Formula; Space group; Case; Theory; Result
Co2Te3; R-3c, rhombohedral; -; r2SCAN meta-GGA; "slope of ln(magnetic moment) vs. ln(volume) 2.09; hydrostatic bulk modulus 73.2 GPa"
AgMo3O6(PO4)2; P21/m; -; HSE06 hybrid DFT; largest unsigned sphere-projected magnetic moment among molybdenum sites 0.39 μ_B
LaNdAl2O6; R32, rhombohedral; temperature: 300; Boltzmann equation in r2SCAN; "avg. lattice thermal conductivity (LTC) at room temperature with the r2SCAN meta-GGA 6.9 W/(m K); 300 K lattice thermal conductivity (LTC) in the lowest-κ direction from r2SCAN Boltzmann transport calculations 6.21 W/(m K); r2SCAN Boltzmann-transport lattice thermal conductivity anisotropy (highest/lowest direction) at room temperature 1.35; mean ratio of phonon line width to phonon frequency at room temperature (DFT-BTE, r2SCAN) 2.31 %; off-diagonal share of the lattice thermal conductivity at room temperature from r2SCAN Boltzmann transport 10.39 %"
SrMgGe2O6; C2/c, monoclinic; electron transport; r2SCAN + SOC; "S (600 K, doping 1e+18 cm⁻³) -466 uV/K; S (600 K, doping 1e+19 cm⁻³) -271 uV/K; S (600 K, doping 1e+20 cm⁻³) -105 uV/K"